Calculated properties

## SnCa2O4 (space group Pbam), Sn_{Ca} center
r2SCAN with HSE06 band edges results
remark: further charges may be stable
zero-phonon transition energy for hole capture by the q = 0 defect: 3.07 eV
reorganisation energy λ for hole capture by a centre of charge 0: 1.02 eV
mean phonon energy ħω for hole capture at q = 0: 54 meV
lower bound on the Huang–Rhys factor S for hole capture in charge state 0: 18.8
classical NMP hole-capture barrier (initial charge state 0): 1.02 eV
vertical emission energy for radiative hole capture by the 0 state: 2.04 eV

## TiGeAs (space group I4mm)
RPA@r2SCAN results
formation energy per atom: -0.44 eV/atom

## Pb (space group Fm-3m)
B3LYP results
lattice constant a: 5.098 Å
lab value: a = 4.93 Å (fcc, 298 K)

## UBa2Li2N4 (space group C2/m)
DFT (r2SCAN) results
first-neighbor distance r(Li–N): 1.97 Å
first-neighbor distance r(U–N): 2.12 Å
first-neighbor distance r(Li–Ba): 2.82 Å